Simulation summary

1. Y2InSe in R-3m, #166: PBEsol (remark: without LO-TO splitting) highest optical phonon frequency at Γ 218 1/cm
2. GaN–Si0.7Sc0.3O1.85 interface: r2SCAN with hybrid band edges (remark: a learned potential made the glass) barrier height for holes going from GaN to Si0.7Sc0.3O1.85 1.76 eV
3. K2UTeO7 in P21/c: r2SCAN+rVV10 E_f -2.31 eV per atom
4. NH4ZnBP2O8 in P-1, #2: r2SCAN P a-axis RMS displacement at 298 K 0.082 angstrom, √⟨u_b²⟩ of P at 298 K 0.090 angstrom, u_rms,∥c(P, 298 K) 0.089 angstrom, O a-axis RMS displacement at 298 K 0.107 angstrom, √⟨u_b²⟩ of O at 298 K 0.108 angstrom, u_rms,∥c(O, 298 K) 0.111 angstrom
5. Li5CrCl8 in Cmmm, #65: HSE06 calculated E_g^dir 4.34 eV
6. Co2CuAl in I4/mmm, #139: PBEsol net spin moment 0.49 μB/atom
7. AgInMoO5 in C2/c: r2SCAN b-axis hole effective mass 4.6 m_e, hole effective mass at 7 degrees from the direction perpendicular to the bc plane 5.5 m_e, m_h at 7° to [001] 13 m_e
8. SrPd3AuIn in P-6m2, #187: r2SCAN intensity reflection coefficient at 450 nm 53 %, intensity reflection coefficient at 550 nm 58 %, intensity reflection coefficient at 633 nm 58 %, intensity reflection coefficient at 650 nm 57 %
9. non-crystalline 63La2O3-37Nb2O5 (mol%): r2SCAN+rVV10 (remark: a learned potential made the glass) material density 5.75 g/cm³
10. C14H9BrN2O2 in P21: r2SCAN+rVV10 average Bader volume per C atom 10.0 Å³, average Bader volume per H atom 6.0 Å³, average Bader volume per O atom 15.6 Å³, average Bader volume per N atom 15.2 Å³, average Bader volume per Br atom 34.8 Å³
11. WMoRuNi in Pmm2, #25: r2SCAN lattice parameter a 2.755 angstrom, cell length b 4.323 angstrom, c-axis lattice parameter 4.685 angstrom, D_calc 13.08 g/cm³, mean nearest-neighbour distance 2.650 angstrom
12. CrCoRu in P21/m: r2SCAN elastic stiffness constant C46 1.4 GPa
13. Hf4CN3 in P4/mmm, (110) surface, 4.5 Å film: HSE06 calculated band gap E_g 0.00 eV
14. LaZrCu2 in P4/mmm, #123: r2SCAN DOS(E_F) 0.86 per eV per atom
15. Ca3Ni2O6 in I4/mmm: Meep, on r2SCAN wire-grid PER at 365 nm 5.9 dB, WGP transmittance at 365 nm 71 %
16. CuZnGaSe3 in Cm: r2SCAN calculated band gap E_g 0.43 eV